First-principles data

The S_Si-Pt_Si complex in diamond cubic Si was studied in r²SCAN, where its metastable E(−2/−1) - E_VBM equals 0.77 eV.
Within PBE0, the Ti_Hf-N_O complex in baddeleyite-type HfO2 is found to have an E(+2/+3) - E_VBM of 2.09 eV, an E(−1/+2) - E_VBM of 2.29 eV, an E(−2/−1) - E_VBM of 4.63 eV and an E(−3/−2) - E_VBM of 6.00 eV.